Simulation summary

crystal, symmetry, functional, remark, result, observed
As2Te3O11, #2, r2SCAN and r2SCAN+rVV10, -, optical dielectric constant 3.97; ε_ionic 12.7; index of refraction 1.99; optical anisotropy Δn 0.350; reflectivity below the band gap 0.110; electronic polarizability volume 27.5 Å³ per formula unit, -
Sr2GdSbO6, #14, r2SCAN and HSE06, -, optical dielectric constant 3.63; ε_ionic 13.4; index of refraction 1.90; optical anisotropy Δn 0.008; reflectivity below the band gap 0.097; electronic polarizability volume 16.0 Å³ per formula unit, -
Pb3O2(SO4), #63, r2SCAN and r2SCAN+rVV10, has imaginary modes, optical dielectric constant 3.93; index of refraction 1.98; optical anisotropy Δn 0.071; reflectivity below the band gap 0.108; electronic polarizability volume 20.6 Å³ per formula unit; highest LO frequency of the IR-active modes 1167 cm-1, -
TeSe, #1, r2SCAN and r2SCAN+rVV10, -, optical dielectric constant 18.4; ε_ionic 5.68; index of refraction 4.29; optical anisotropy Δn 1.005; reflectivity below the band gap 0.387; electronic polarizability volume 12.3 Å³ per formula unit, "TeSe (phase not stated): refractive index = 2.8 (film, at 550 nm)"
SrYAgS3, #11, DFT-r2SCAN, -, optical dielectric constant 5.58; ε_ionic 8.56; index of refraction 2.36; optical anisotropy Δn 0.154; reflectivity below the band gap 0.164; electronic polarizability volume 20.6 Å³ per formula unit, -
alpha-NbO(PO4), -, DFT-r2SCAN, -, optical dielectric constant 3.81; wavenumber of the lowest optical phonon at the Γ point 69 cm-1; wavenumber of the highest vibrational mode at the Brillouin zone center with TO–LO splitting 1227 cm-1, -
Ba3Rh2WO9, #194, DFT-HSE06, -, optical dielectric constant 5.38; index of refraction 2.32; optical anisotropy Δn 0.136; reflectivity below the band gap 0.158; electronic polarizability volume 28.9 Å³ per formula unit, -
Mn2ZrF8·6H2O, #15, r2SCAN+U+rVV10 and HSE06, -, optical dielectric constant 2.25; ε_ionic 4.16; index of refraction 1.50; optical anisotropy Δn 0.017; reflectivity below the band gap 0.040; electronic polarizability volume 18.3 Å³ per formula unit, -
Li4As2O7, P-1, DFT-r2SCAN, -, optical dielectric constant 2.62; ε_ionic 2.87; index of refraction 1.62; optical anisotropy Δn 0.061; reflectivity below the band gap 0.056; electronic polarizability volume 12.6 Å³ per formula unit, -
Cr4Ti5GeO18, #2, "HSE06, on the structure from r2SCAN+U", -, optical dielectric constant 5.30, -
SrTi2O5, C2, DFT-HSE06, -, optical dielectric constant 4.42; index of refraction 2.10; optical anisotropy Δn 0.078; reflectivity below the band gap 0.126; electronic polarizability volume 12.4 Å³ per formula unit, -
Cu2HfTe3, #12, DFT-r2SCAN, -, optical dielectric constant 13.8; ε_ionic 4.06; index of refraction 3.71; optical anisotropy Δn 0.847; reflectivity below the band gap 0.331; electronic polarizability volume 29.1 Å³ per formula unit, -
CuTaO3, Pnma, DFT-HSE06, -, optical dielectric constant 6.03; index of refraction 2.46; optical anisotropy Δn 0.038; reflectivity below the band gap 0.177; electronic polarizability volume 8.38 Å³ per formula unit, -
PbTiO3, #167, DFT-HSE06, -, optical dielectric constant 6.83; index of refraction 2.61; optical anisotropy Δn 0.006; reflectivity below the band gap 0.199; electronic polarizability volume 9.60 Å³ per formula unit, "PbTiO3 (P4mm): electronic permittivity = 7 (300 K), refractive index = 2.6977 (at 589 nm)"
LaCuOSe, #129, DFT-r2SCAN, -, optical dielectric constant 7.15; ε_ionic 12.5; index of refraction 2.67; optical anisotropy Δn 0.205; reflectivity below the band gap 0.208; electronic polarizability volume 11.6 Å³ per formula unit, -
CdZn2O3, #9, DFT-HSE06, -, optical dielectric constant 4.15; index of refraction 2.04; optical anisotropy Δn 0.013; reflectivity below the band gap 0.116; electronic polarizability volume 9.61 Å³ per formula unit, -